DFT results

Within r²SCAN+SOC, a neutral W monovacancy in TiTaWRu in P4mm (supercell size: 32 atoms) is found to have an electronic density of states near the Fermi level (within about 0.4 eV) of 0.647 states/eV per atom.
La4PdN in C2/c was studied in r2SCAN, where its absorption cross section per unit volume of a small sphere in water from 400 to 700 nm equals 28 μm²/μm³ and its absorption cross section per unit volume of a small sphere in water from 700 to 1350 nm equals 6.0 μm²/μm³.
Within r2SCAN, ordered Ba0.8Ca0.2S in I4/mmm is found to have a formation energy per atom of -2.40 eV/atom.
Ti3FeAl3Ge2 in P-62m was studied in r2SCAN, where its main component Vzz of the EFG tensor at Ti equals -2.77 ×10²¹ V/m², its titanium electric field gradient (EFG) asymmetry parameter equals 0.27, its Ti quadrupolar coupling magnitude equals 16.5 MHz, its highest zero-field quadrupole resonance frequency of the Ti nuclei equals 3.52 MHz, its main component Vzz of the EFG tensor at Fe equals 0.35 ×10²¹ V/m² and its iron electric field gradient (EFG) asymmetry parameter equals 0.00.